{"formula": "SnNi₆Sb", "sg": "P4/mmm, #123", "xc": "r2SCAN", "heat of formation [eV atom⁻¹]": -0.1}
{"formula": "AuSr₂O₂I", "sg": "R3̄m, #166", "xc": "MACE-MPA-0 (machine-learned potential)", "heat of formation [eV atom⁻¹]": -2.0}
{"formula": "GaBO3", "sg": "P21", "xc": "HSEsol", "heat of formation [eV atom⁻¹]": -2.3}
{"formula": "LuCa₂SbO₆", "sg": "C2/m, #12", "xc": "AM05", "remark": "doubtful: it includes the strain energy of another functional's geometry", "heat of formation [eV atom⁻¹]": -2.7}
{"formula": "BiAgEu", "sg": "P6₃mc, #186", "xc": "mBEEF", "heat of formation [eV atom⁻¹]": -0.7}
{"formula": "AgMgLa", "sg": "I4/mmm, #139", "xc": "HSE06", "remark": "doubtful: it includes the strain energy of another functional's geometry", "heat of formation [eV atom⁻¹]": -0.2}
{"formula": "Cu₄KSe₃", "sg": "P4/mmm, #123", "xc": "r2SCAN", "heat of formation [eV atom⁻¹]": -0.5}
{"formula": "TcSrCl₆", "sg": "R3̄, #148", "xc": "r²SCAN+rVV10", "heat of formation [eV atom⁻¹]": -1.7}
{"formula": "KTlHgSnTe4", "sg": "I222", "xc": "r²SCAN+rVV10", "heat of formation [eV atom⁻¹]": -0.5}
{"formula": "NbVC", "sg": "P21/m", "xc": "LDA", "heat of formation [eV atom⁻¹]": -0.5}
{"formula": "Si₅GeSn₄", "sg": "I4̄m2, #119", "xc": "HSE06", "heat of formation [eV atom⁻¹]": 0.1}
{"formula": "HgCs₂Te₂", "sg": "C2/m, #12", "xc": "AM05", "remark": "doubtful: it includes the strain energy of another functional's geometry", "heat of formation [eV atom⁻¹]": -0.8}
{"formula": "B3 zinc monoxide", "experimental value": "ZnO (wurtzite, P63mc): formation enthalpy = -83.17 kcal/mol", "xc": "r²SCAN+rVV10", "heat of formation [eV atom⁻¹]": -1.7}
{"formula": "GaNiS₂", "sg": "R3m, #160", "xc": "r2SCAN", "heat of formation [eV atom⁻¹]": -0.6}
{"formula": "Pt₂NaS₃", "sg": "R3̄m, #166", "xc": "optB86b-vdW", "heat of formation [eV atom⁻¹]": -0.6}
{"formula": "AlY₃Po₆", "sg": "Cmc2₁, #36", "xc": "r2SCAN", "heat of formation [eV atom⁻¹]": -1.0}